Simulation summary

Formula & Space group & Theory & Remark & Result \\
\hline
CsCl-type rubidium hydride & - & SevenNet-l3i5+D3(BJ) (machine-learned potential) & - & cell volume 45.92 Å³; number of formula units Z 1 \\
Al2PSb & R3m & PBE+D3 & - & unit cell volume (hexagonal axes) 297.7 Å³; number of formula units Z 3 \\
SnAu$_5$As$_2$ & Immm, No. 71 & MACE-MPA-0 (machine-learned potential) & doubtful: it relaxed to a cell whose proportions differ from the given one's by over 8% & cell volume V (16 atoms) 328.9 Å³ \\
Rb4LiAg3F12 & Im-3m & r²SCAN & - & unit cell volume (40 atoms) 632.8 Å³ \\
W$_3$ZrN$_4$ & Pm-3m, No. 221 & PBEsol & - & volume of the unit cell 82.97 Å³; number of formula units Z 1 \\
magnesium gallate (MgGa$_2$O$_4$) & R3m, No. 160 & MACE-MPA-0+D3(BJ) (machine-learned potential) & - & conventional cell volume (hexagonal axes) 438.1 Å³; number of formula units Z 6 \\
AgRaPoF & P4/nmm, No. 129 & PET-MAD-S 1.6 (machine-learned potential) & - & unit cell volume (Z = 2) 228.7 Å³ \\
ZnSn2O5 & Cmcm & MACE-MPA-0 (machine-learned potential) & - & cell volume (32 atoms) 433.2 Å³ \\